Calculated properties

Task: estimate the r2SCAN meta-GGA result for SrGaS3 (P-1, triclinic).
Answer: effective mass of electrons 0.96 m0